* CuHf2Pt3 (No. 99): DFT-r2SCAN energy above hull 24 meV/atom, cohesive energy 6.61 eV/atom, states at Fermi level 0.28 per eV per atom, unenhanced Sommerfeld coefficient 4.02 mJ/(mol K²), density 16.71 g/cm³, formation energy with spin-orbit coupling -0.976 eV/atom